Calculated properties

formula; symmetry; theory; remark; result
B2 CeMg; Pm-3m; PBE; -; "cell volume V (2 atoms) 57.36 Å³; volume per atom 28.68 Å³"
hexagonal Mg₂NiTe₃; P6₃22, #182; PBEsol; "not the ground state; doubtful"; unit cell volume (Z = 2) 276.2 Å³
tetragonal MgRb₂Se₄Sn; I4̄, #82; PET-OMAD-S (machine-learned potential); -; unit-cell volume (16 atoms) 521.5 Å³
monoclinic CdGe₂Na₂Se₆; Cc, #9; r2SCAN+D4; -; "volume of the unit cell 1209 Å³; number of formula units Z 4; volume per atom 27.48 Å³"
rock-salt NaBr; Fm-3m; rev-vdW-DF2; -; volume of the conventional unit cell (Z = 4) 210.9 Å³
L12 MnPd₃; -; PBE; -; cell volume V (Z = 1) 60.30 Å³
Sn3S5; C2/m; r2SCAN+rVV10; -; "volume of the conventional unit cell 817.9 Å³; number of atoms in the cell 32"
orthorhombic AgPSe; Pnma, #62; r2SCAN+rVV10; -; "volume of the conventional unit cell 268.2 Å³; number of atoms in the cell 12; volume per atom 22.35 Å³"
monoclinic Li₂S₄ScY; P2/m, #10; PBEsol; -; "conventional cell volume 148.0 Å³; number of atoms in the cell 8"
1T-Se₂Sn; -; r2SCAN+rVV10; -; cell volume (3 atoms) 78.98 Å³
Ir3Pd9Al8Bi4; P-42m; r2SCAN; -; "volume of the conventional unit cell 414.5 Å³; number of formula units Z 1"
CsBa2SnS4Cl; P21/c; r2SCAN+D4; -; volume of the unit cell (36 atoms) 1117 Å³
tetragonal Ag₁₂InSn₂; I4/m, #87; PET-OMAD-S (machine-learned potential); -; "unit cell volume (Z = 2) 532.6 Å³; volume per atom 17.75 Å³"
ZrSiO4; I41/amd; PET-MAD-S 1.6+D3(BJ) (machine-learned potential); -; "cell volume V (24 atoms) 260.9 Å³; volume per atom 10.87 Å³"
monoclinic Cd₂S₄SeZn₃; Cm, #8; r2SCAN; -; "unit cell volume 447.2 Å³; number of formula units Z 2"
Nb3Mo2; I4/mmm; HSE12+SOC; -; unit cell volume (10 atoms) 166.7 Å³